{"compound": "TiSiO4 (titanium orthosilicate)", "space_group": "Cmmm, #65", "method": "PET-MAD-S 1.6 (machine-learned potential)", "unit-cell volume [Å³]": 108.9, "number of formula units Z": 2}
{"compound": "Ni9Mn3Tm2P7", "space_group": "P-6, #174", "method": "GGA-PBE", "cell volume V (Z = 1) [Å³]": 257.9}
{"compound": "AgPt", "space_group": "P63/mmc, #194", "method": "HSE06 hybrid DFT", "cell volume V (Z = 2) [Å³]": 64.32, "volume per atom [Å³]": 16.08}
{"compound": "Ga2Ag2LaSr", "space_group": "P-3m1, #164", "method": "r2SCAN+SOC", "unit cell volume (Z = 1) [Å³]": 151.3}
{"compound": "HgCdS2", "space_group": "R3m, #160", "method": "PET-MAD-S 1.6 (machine-learned potential)", "cell volume V (hexagonal axes) [Å³]": 309.3, "number of formula units Z": 3, "volume per atom [Å³]": 25.78}
{"compound": "ordered In0.25Ga0.5Al0.25Sb", "space_group": "Cm, #8", "method": "GGA-PBE", "volume of the unit cell [Å³]": 506.3, "number of atoms in the cell": 16}
{"compound": "Zr6SiP2", "space_group": "P-62m", "method": "GGA-PBEsol", "unit-cell volume (Z = 1) [Å³]": 166.5}
{"compound": "NbTiCa2O6", "space_group": "P4/mmm, #123", "method": "GGA-PBE", "unit cell volume [Å³]": 124.1, "number of formula units Z": 1}
{"compound": "PdNiPt2S8", "space_group": "P-1, #2", "method": "r2SCAN+rVV10", "unit cell volume [Å³]": 213.0, "number of atoms in the cell": 12}
{"compound": "Cu3Hf", "space_group": "Fm-3m, #225", "method": "r2SCAN meta-GGA", "conventional cell volume (16 atoms) [Å³]": 222.2}
{"compound": "Ca2MnCrO6", "space_group": "P21/c", "method": "r2SCAN+U", "conventional cell volume [Å³]": 207.8, "number of atoms in the cell": 20}
{"compound": "PdNi2O3", "space_group": "P-3m1, #164", "method": "r2SCAN+U+rVV10", "unit cell volume [Å³]": 58.86, "number of formula units Z": 1}
{"compound": "IrRhSrB2", "space_group": "I-4m2, #119", "method": "r2SCAN meta-GGA", "conventional cell volume (10 atoms) [Å³]": 161.7, "volume per atom [Å³]": 16.17}
{"compound": "CaO2 (calcium peroxide)", "space_group": "C2/c, #15", "method": "GGA-PBEsol", "conventional cell volume (12 atoms) [Å³]": 145.9, "volume per atom [Å³]": 12.15}
{"compound": "HfNaS2", "space_group": "R-3m, #166", "method": "r2SCAN+rVV10", "volume of the conventional unit cell (hexagonal axes, 12 atoms) [Å³]": 228.7}
{"compound": "In2ZnPdIr2Ti2Hf", "space_group": "Amm2, #38", "method": "r2SCAN meta-GGA", "unit cell volume [Å³]": 306.8, "number of atoms in the cell": 18, "volume per atom [Å³]": 17.05}